MgZnS2 [P-4m2] by DFT-r2SCAN → single-crystal elastic constant C11 114 GPa, single-crystal elastic constant C12 32.6 GPa, single-crystal elastic constant C13 57.6 GPa, single-crystal elastic constant C33 91.7 GPa, single-crystal elastic constant C44 36.5 GPa, single-crystal elastic constant C66 14.7 GPa
Li3Na5S8Ti2 [C2/c] by DFT-r2SCAN → single-crystal elastic constant C11 57.8 GPa, single-crystal elastic constant C12 16.0 GPa, single-crystal elastic constant C13 19.8 GPa, single-crystal elastic constant C22 62.0 GPa, single-crystal elastic constant C23 23.0 GPa, single-crystal elastic constant C33 48.5 GPa